First-principles data

- cubic Sc2RuPt in Fm-3m: r2SCAN bulk modulus B0 159 GPa
- triclinic NaC3H2O3N3·H2O in P-1: r2SCAN+rVV10 bulk modulus B0 31 GPa
- monoclinic GaBP2 in Cm: PBEsol bulk modulus B0 119 GPa
- TlTi2(PO4)3 in R-3c: r2SCAN bulk modulus B0 129 GPa
- orthorhombic LuCd3 in Cmcm: r2SCAN bulk modulus B0 66 GPa
- monoclinic Zr3Ti6CN2 in C2/m: PBEsol bulk modulus B0 143 GPa
- Sc7In3N2 in Cmmm: r2SCAN bulk modulus B0 97 GPa
- AgPb2Zn2GaW2O12 in I41/acd: r2SCAN+U bulk modulus B0 122 GPa
- cubic LaRuGa3 in Pm-3m: r2SCAN bulk modulus B0 107 GPa
- tetragonal BaAg6Sb2 in P4/mmm: r2SCAN bulk modulus B0 55 GPa
- Lu2InSn3O6 in C2/m: r2SCAN bulk modulus B0 117 GPa
- tetragonal MoPd8 in I4/mmm: MEAM (force field) bulk modulus B0 210 GPa
- trigonal SrCa2P2 in P-3m1: PBEsol bulk modulus B0 44 GPa
- orthorhombic SrY2Se3 in Immm: r2SCAN+rVV10 bulk modulus B0 72 GPa
- cubic LiHoRh2 in Fm-3m: r2SCAN bulk modulus B0 111 GPa
- rhombohedral gadolinium ferroborate in R32: r2SCANh bulk modulus B0 187 GPa